First-principles data

At the HSE06 level, Li3CoF5 in P3 shows a volume of the conventional unit cell of 258.9 Å³ and a number of atoms in the cell of 27.

At the PBEsol level, Mg3V2O8 in R-3m, No. 166 shows a volume of the conventional unit cell (hexagonal axes, 39 atoms) of 435.2 Å³ and a volume per atom of 11.16 Å³.

According to PBE+U, MgVGeO5 in P-1 has a unit cell volume of 174.1 Å³, a number of atoms in the cell of 16 and a volume per atom of 10.88 Å³.

At the PBE+D3(BJ) level, CuAu-ordered Ga2PAs in P-4m2 shows a conventional cell volume of 85.84 Å³ and a number of atoms in the cell of 4.

According to r2SCAN, LiMn2Ge in Fm-3m, No. 225 has a unit cell volume (16 atoms) of 223.5 Å³.

At the r2SCAN level, MgGa2Se4 in P-42m, No. 111 shows a cell volume (7 atoms) of 177.8 Å³.

According to HSE06, K2AgAlAs2 in Ibam has a cell volume (24 atoms) of 611.3 Å³ and a volume per atom of 25.47 Å³.

At the LDA level, MgIn2Se2Te2 in C2, No. 5 shows a volume of the unit cell (14 atoms) of 418.6 Å³.

According to r2SCAN, KYSn2O6 in Fm-3m has a volume of the unit cell (Z = 4) of 522.5 Å³.

At the PET-MAD-S 1.6 (machine-learned potential) level, In2AlSb3 in P3m1, No. 156 shows a cell volume of 198.4 Å³ and a number of formula units Z of 1.

At the PET-OMAD-S (machine-learned potential) level, In2PAs in Pmn2_1, No. 31 shows a cell volume of 214.2 Å³ and a number of formula units Z of 2.

According to r2SCAN, Fe2PdAs2 in I4/mmm, No. 139 has a conventional cell volume (Z = 2) of 150.7 Å³.